Calculated properties

| formula | symmetry | case | method | remark | result |
|---|---|---|---|---|---|
| MnIr(101) grown on NbBO4(110) | - | - | r2SCAN+rVV10 | this method failed a lab check: work of separation | work of separation 1.67 J/m² |
| tetragonal Ga5Mn2Y | I4/mmm, tetragonal | - | r2SCAN | - | mean Bader charge (Y) 1.46 e; mean Bader charge (Mn) 0.33 e; mean Bader charge (Ga) -0.43 e |
| hexagonal BaIn6Pt4 | P-6m2, hexagonal | - | r2SCAN | - | reflectance (450 nm) 46 %; reflectance (550 nm) 64 %; reflectance (633 nm) 68 %; reflectance (650 nm) 69 % |
| amorphous Zr91Ti9 oxide | - | - | r2SCAN+rVV10 | a learned potential made the glass | density 5.379 g/cm³; Young's modulus 142.611 GPa; mean coordination of the cations 6.465; mean bond length 2.114 Å; formation energy -3.630 eV/atom |
| α-Al2O3 | R-3c | Ga on Al's site next to interstitial O | HSE06 | the host may rearrange around Ga_Al–O_i(+2); shallow levels aren't counted | highest stable charge 2 e |
| V2Co9Ga | P4/mmm | - | r2SCAN | - | unscreened plasma energy of free electrons 3.33 eV; least unscreened plasma energy over polarisations 2.09 eV; lowest plasmon 13.82 eV; plasmonic quality −ε1/ε2 at 633 nm 0.27; sunlight absorbed by an opaque piece 33 %; daylight through a 10 nm film 12 % |
| cubic HfS2 | Fd-3m, cubic | - | rVV10 | - | volume 23.2 Å³/atom |
| trigonal Au6Cs3S5Tl | P31m, trigonal | - | r2SCAN+rVV10 | - | energy of formation -0.61 eV/atom |
| orthorhombic O7TiY2 | P2_12_12_1, orthorhombic | - | r2SCAN+rVV10 | - | energy of formation -2.86 eV/atom |
| Na2Ba2UO2S4 | P-1 | Ho on Na's site | r2SCAN with HSE06 band edges | further charges may be stable; 4f levels left out | transition level above valence band (+2/+1) 1.09 eV; transition level below conduction band (+2/+1) 1.47 eV |
| monoclinic BaCoLaO4 | Cm, monoclinic | - | r2SCAN+U | - | energy of formation -2.64 eV/atom |
| Bi2O(SeO4)2 | P-1 | - | r2SCAN | - | electron density of states mass 2.7 m_e; effective density of conduction states at 300 K 1.1e+20 per cm³; distance to the next conduction band 0.23 eV; hole mass 6.6 m_e; hole density of states mass 5.0 m_e; effective density of valence states at 300 K 2.8e+20 per cm³ |